Computed values

Q: What does r2SCAN+rVV10 give for monoclinic KAuTe$_{3}$ (C2/c)?
A: The unit cell volume (20 atoms) is 676.6 Å³.

Task: estimate the r2SCAN+D4 result for LaBiAl2O6 (R3).
Answer: unit cell volume (hexagonal axes, 30 atoms) 325.8 Å³

Q: What does PBE+D3(BJ) give for CuAu-ordered GaAlAs$_{2}$?
A: The unit cell volume is 92.11 Å³, the number of formula units Z is 1 and the volume per atom is 23.03 Å³.

Q: What does PBE+D3(BJ) give for orthorhombic ScAl$_{2}$BN$_{4}$ (Amm2)?
A: The unit cell volume is 428.4 Å³, the number of formula units Z is 4 and the volume per atom is 13.39 Å³.

Task: estimate the TM result for trigonal CaRh$_{2}$O$_{6}$ (P$\bar{3}$1m).
Answer: unit cell volume 114.7 Å³, number of formula units Z 1 and volume per atom 12.75 Å³

Task: estimate the SevenNet-0 (machine-learned potential) result for hexagonal Zr$_{4}$GaAlC$_{2}$ (P$\bar{6}$m2).
Answer: unit cell volume 140.0 Å³ and number of formula units Z 1

Q: What does GGA-PBEsol give for rhombohedral MgAg (R$\bar{3}$m)?
A: The unit cell volume (hexagonal axes, Z = 3) is 108.7 Å³.

Task: estimate the PBE+D3 result for Bi7O5F11 (C2).
Answer: unit cell volume (Z = 2) 695.1 Å³

Q: What does AM05 give for trigonal BaCdAu$_{2}$As$_{2}$ (P$\bar{3}$m1)?
A: The unit cell volume (6 atoms) is 136.5 Å³.

Task: estimate the r2SCAN+rVV10 result for Fr5BiH2 (Ibam).
Answer: unit cell volume 1407 Å³ and number of atoms in the cell 32

Q: What does GGA-PBE give for hexagonal BaLaZn$_{2}$Ge$_{2}$ (P$\bar{6}$m2)?
A: The unit cell volume (Z = 1) is 154.6 Å³.

Q: What does GGA-PBEsol give for SnGeSi2O8 (Pm)?
A: The unit cell volume (12 atoms) is 111.8 Å³.

Q: What does MACE-MPA-0 (machine-learned potential) give for tetragonal Au$_{2}$AgZn (P4/mmm)?
A: The unit cell volume (4 atoms) is 68.49 Å³.

Task: estimate the MACE-MPA-0 (machine-learned potential) result for tetragonal LaYIn$_{2}$O$_{6}$ (P4/mmm).
Answer: unit cell volume (10 atoms) 143.5 Å³ and volume per atom 14.35 Å³

Task: estimate the MACE-MPA-0 (machine-learned potential) result for tetragonal HfZrNb$_{2}$O$_{8}$ (I$\bar{4}$2m).
Answer: unit cell volume 268.3 Å³ and number of formula units Z 2

Task: estimate the EAM (force field) result for trigonal TaAl$_{5}$ (P$\bar{3}$m1) (remark: doubtful: it relaxed to a cell whose proportions differ from the given one's by over 8%).
Answer: unit cell volume 206.2 Å³ and number of atoms in the cell 12

Q: What does GGA-PBEsol give for monoclinic Zr$_{2}$WAlN$_{4}$ (Cm)?
A: The unit cell volume (Z = 2) is 174.5 Å³ and the volume per atom is 10.90 Å³.

Q: What does r²SCAN give for tetragonal ordered InP$_{0.6}$Sb$_{0.4}$ (I$\bar{4}$m2)?
A: The unit cell volume is 585.8 Å³ and the number of atoms in the cell is 20.

Q: What does MS2 give for hausmannite (Mn$_{3}$O$_{4}$)?
A: The unit cell volume is 310.2 Å³ and the number of atoms in the cell is 28.

Task: estimate the vdW-DF-C09 result for L12 Ni$_{3}$Fe (Pm$\bar{3}$m).
Answer: unit cell volume (Z = 1) 42.58 Å³

Task: estimate the r²SCAN result for Ba4ZnS5 (C2/m).
Answer: unit cell volume 1185 Å³ and number of atoms in the cell 40

Task: estimate the GGA-PBE result for NiAs-type PtBi (P6$_{3}$/mmc).
Answer: unit cell volume 94.88 Å³ and number of atoms in the cell 4

Q: What does SCAN+rVV10 give for rhombohedral ZnBi$_{2}$Te (R3m)?
A: The unit cell volume (hexagonal axes) is 395.5 Å³ and the number of atoms in the cell is 12.

Task: estimate the r²SCAN result for triclinic Ag$_{3}$Cu$_{2}$Se$_{4}$ (P$\bar{1}$).
Answer: unit cell volume 196.7 Å³, number of atoms in the cell 9 and volume per atom 21.86 Å³

Q: What does r²SCAN give for tetragonal PdTi$_{9}$O$_{20}$ (I$\bar{4}$)?
A: The unit cell volume is 687.6 Å³, the number of atoms in the cell is 60 and the volume per atom is 11.46 Å³.

Q: What does r²SCAN give for tetragonal KMn$_{2}$SbO (I4mm)?
A: The unit cell volume (10 atoms) is 221.7 Å³ and the volume per atom is 22.17 Å³.

Q: What does r2SCAN+rVV10 give for rhombohedral Nb$_{2}$CSe$_{2}$ (R$\bar{3}$m)?
A: The unit cell volume (hexagonal axes) is 262.5 Å³ and the number of atoms in the cell is 15.

Q: What does r²SCAN give for rhombohedral Ge$_{4}$P$_{3}$H$_{7}$ (R3)?
A: The unit cell volume (hexagonal axes, Z = 3) is 797.2 Å³ and the volume per atom is 18.98 Å³.

Q: What does r²SCAN give for rhombohedral YO (R$\bar{3}$m)?
A: The unit cell volume (hexagonal axes) is 216.8 Å³ and the number of atoms in the cell is 12.

Task: estimate the r²SCAN result for Ni4RhPt4 (I4/mmm).
Answer: unit cell volume 239.0 Å³ and number of atoms in the cell 18

Task: estimate the r2SCAN+U result for monoclinic GaCrO$_{3}$ (C2/c).
Answer: unit cell volume (40 atoms) 455.6 Å³ and volume per atom 11.39 Å³

Task: estimate the GGA-PBEsol result for LaY2Cd (Pmm2).
Answer: unit cell volume 115.3 Å³, number of formula units Z 1 and volume per atom 28.82 Å³